Calculated properties

At the r²SCAN level, Y5Sc4Ga4 (No. 87) shows a mass per unit volume of 4.69 g cm⁻³, a signed distance to the hull of all other phases (positive above) of 49 meV/atom, a cohesive energy Ec of 4.18 eV atom⁻¹ and a DOS(EF) of 0.72 per eV per atom.
According to r²SCAN, CdInGaSe2Te2 (No. 5) has a mass per unit volume of 5.353 g cm⁻³, a ⟨dNN⟩ of 2.550 angstrom, a cell parameter a of 8.574 angstrom, a length of lattice vector b of 11.46 angstrom, a unit cell dimension c of 6.158 angstrom and a lattice parameter β (conventional cell) of 133.3 deg.
According to r²SCAN, Ni2Pd3Cu (P4mm) has a mass per unit volume of 10.66 g cm⁻³, a signed distance to the hull of all other phases (positive above) of 23 meV/atom, a cohesive energy Ec of 4.28 eV atom⁻¹ and a DOS(EF) of 0.61 per eV per atom.
According to r²SCAN, Hf4AlPC2 (No. 187) has a mass per unit volume of 10.40 g cm⁻³, a ⟨dNN⟩ of 2.425 angstrom, a cell parameter a of 3.343 angstrom, a unit cell dimension c of 13.13 angstrom and an avg. NN distance at the Al site (12 neighbors) of 3.168 angstrom.